Computed values

Within DFT (r2SCAN), TaAl (P21/m, No. 11) is found to have a plasma frequency of 4.30 eV, a rms Fermi velocity of 4.99 ×10⁵ m/s, a resistivity times mean free path of 14.6 ×10⁻¹⁶ Ω m², a lowest plasma frequency of 3.53 eV, a highest plasma frequency of 4.70 eV and a resistivity times mean free path along best axis of 12.6 ×10⁻¹⁶ Ω m². the Rh (001)/tetragonal zirconia-type ZrO2 (101) interface was studied in r²SCAN+rVV10 with HSE06 band edges, where its electron barrier equals 2.21 eV. Pr6Fe13Tl (I4/mcm, No. 140) was studied in DFT (r2SCAN), where its volume equals 19.8 Å³/atom. Na4NiRhO6 (C2, No. 5) was studied in DFT (r2SCAN), where its Curie temperature equals 61 K, its Curie Weiss temperature equals -200 K and its spin wave stiffness equals 67 meV Å². Within DFT (r2SCAN), orthorhombic MgAlB14 is found to have a highest phonon frequency of 1072 cm-1, a mean phonon frequency of 628 cm-1, a Debye temperature of the mean phonon frequency of 1205 K, a widest phonon gap of 36 cm-1, a zero point energy of 116.8 meV/atom and an isochoric specific heat at 298 K of 0.996 J/(g K). Bi2ZnSe4 (C2/m) was studied in r²SCAN+rVV10, where its elastic constant (C11) equals 57.1 GPa, its elastic constant (C12) equals 19.7 GPa, its elastic constant (C13) equals 29.1 GPa, its elastic constant (C22) equals 69.0 GPa, its elastic constant (C23) equals 25.8 GPa and its elastic constant (C33) equals 52.9 GPa. Within SevenNet-l3i5 (machine-learned potential), ordered InSb0.75P0.25 (Cm, No. 8) (+2% strain along the [001] axis, no transverse cell relaxation) is found to have a lowest optical phonon at the zone centre (negative if imaginary) of 33.83 cm⁻¹. Within DFT (r2SCAN), Ba4Ir3O10 (P21/c, No. 14) is found to have a log moment slope with log volume of 0.20 and a hydrostatic bulk modulus of 110 GPa. Within HSE06+SOC, Ba5Bi2O2 (C2/m, No. 12) is found to have a undoped Seebeck coefficient (best conducting, 600 K) of -255 μV/K, a undoped Seebeck coefficient (best conducting, 900 K) of -241 μV/K, a undoped Seebeck coefficient (second, 600 K) of -380 μV/K, a undoped Seebeck coefficient (second, 900 K) of -339 μV/K, a undoped Seebeck coefficient (third, 600 K) of 75 μV/K and a undoped Seebeck coefficient (third, 900 K) of -200 μV/K. Within hybrid DFT (HSE06), YPSe2S2 (P-1, No. 2) is found to have an electronic permittivity of 5.19, a refractive index of 2.28, a birefringence of 0.314, a reflectance below the gap of 0.152 and an electronic polarisability of 21.3 Å³ per formula unit. Y2GeS (R-3m) was studied in DFT (r2SCAN) (remark: metallic, and in good metals electrons carry most of the heat), where its bulk over shear modulus equals 1.56, its longitudinal sound speed equals 5.28 km/s, its transverse sound speed equals 3.10 km/s, its mean sound speed equals 3.44 km/s, its Debye temperature equals 357 K and its minimum lattice thermal conductivity equals 0.78 W/(m K). Within DFT (PBEsol), TaVCN (Imm2, No. 44) is found to have a lowest optical phonon at the zone centre (negative if imaginary) of 185.8 cm⁻¹, an electron-phonon coupling constant λ of 0.635 and an electrons' mean free path at 300 K of 2.645 nm. Ga2S2Te (R-3m, No. 166) was studied in HSE12, where its density of states within about 0.2 eV of the Fermi level equals 0.160 states/eV per atom. Gallium-vacancy-assisted migration of gallium-site titanium in GaN (-2 charge state) was studied in RPA+ on r²SCAN's orbitals (remark: this method missed its lab check), where its migration barrier (within the (0 0 1) plane) equals 2.34 eV. single-layer Bi2Se3 on a TiS2 electrode was studied in r²SCAN+rVV10 with HSE06 band edges (remark: this method failed a lab check: a barrier's change between two contacts, against spectra), where its hole barrier equals 0.547 eV. Within DFT (r2SCAN), MoMnPt2 (P4/mmm) is found to have a resistivity times mean free path along worst axis of 48.3 ×10⁻¹⁶ Ω m².